DFT results

Task: estimate the r2SCAN result for alpha-YAl₃.
Answer: average Bader volume per Y atom 16.6 Å^3 and average Bader volume per Al atom 20.7 Å^3

Task: estimate the r2SCAN result for SrAu₅In₂ [Immm].
Answer: average Bader volume per Sr atom 19.3 Å^3, average Bader volume per Au atom 24.5 Å^3 and average Bader volume per In atom 19.8 Å^3